First-principles data

Compound  Symmetry  Functional  Result
HfPtAl2  Cmcm  r2SCAN meta-GGA  shear modulus 72.2 GPa; Young's modulus 187 GPa; Poisson ratio 0.30; density 10.5 g/cm³; hydrostatic bulk modulus 154 GPa; universal anisotropy index 0.72
triclinic MgCoO5P  P-1  r²SCAN+U  shear modulus 68.4 GPa; Young's modulus 174 GPa; Poisson ratio 0.28; density 3.71 g/cm³; hydrostatic bulk modulus 127 GPa; universal anisotropy index 0.46
CaY2SnN  P4/mmm  r2SCAN meta-GGA  shear modulus 62.9 GPa; Young's modulus 151 GPa; Poisson ratio 0.20; density 5.24 g/cm³; hydrostatic bulk modulus 83.0 GPa; universal anisotropy index 0.05
Y3Ga5HfO14  P321  r2SCAN meta-GGA  shear modulus 35.9 GPa; Young's modulus 99.6 GPa; Poisson ratio 0.39; density 5.97 g/cm³; hydrostatic bulk modulus 144 GPa; universal anisotropy index 1.4
tetragonal TlInSe2  I4/mcm  r2SCAN meta-GGA  shear modulus 14 GPa; Young's modulus 36 GPa
half-Heusler FeTiSb  -  r2SCAN meta-GGA  shear modulus 65 GPa; Young's modulus 160 GPa
MnFe7  Im-3m  r2SCAN meta-GGA  shear modulus 82 GPa
tetragonal Mn4WTa5  P4/mmm  r2SCAN meta-GGA  shear modulus 108 GPa; Young's modulus 284 GPa; Poisson ratio 0.31; density 14.8 g/cm³; hydrostatic bulk modulus 253 GPa; universal anisotropy index 0.26